Computed values

formula & method & spacing [Å] \\
\hline
Ta(110) on Pt2Si(101) (ThH2 structure) & r2SCAN+rVV10 & 2.14 \\
TiAl(101)–ThH2-structured Pt₂Si(101) interface & r2SCAN+rVV10 & 2.01 \\
Rh(111)–rock salt-structured MgO(110) interface & r2SCAN+rVV10 & 2.18 \\
Co(0001)–zircon-structured YPO₄(100) interface & r2SCAN+rVV10 & 1.98 \\
Nb(110)–rhombohedral perovskite-structured LaAlO₃(10−10) interface & r2SCAN+rVV10 & 1.46 \\
Ir(111)–A-type sesquioxide-structured La₂O₃(0001) interface & r2SCAN+rVV10 & 2.26 \\
Ni(001)–scheelite-structured PbWO₄(001) interface & r2SCAN+rVV10 & 1.55 \\
V(110)–K-terminated cubic perovskite-structured KMgF₃(001) interface & r2SCAN+rVV10 & 2.57 \\
Cr(110)–M′-fergusonite-structured YTaO₄(010) interface & r2SCAN+rVV10 & 1.46 \\
Re(0001)–fluorite-structured CdF₂(110) interface & r2SCAN+rVV10 & 2.18 \\
Rh(111) on Li2O(111) (antifluorite structure) & r2SCAN+rVV10 & 2.43 \\
Pd(001)–zircon-structured HfSiO₄(101) interface & r2SCAN+rVV10 & 2.11 \\
CuZn(110)–thortveitite-structured Y₂Si₂O₇(110) interface & r2SCAN+rVV10 & 2.38 \\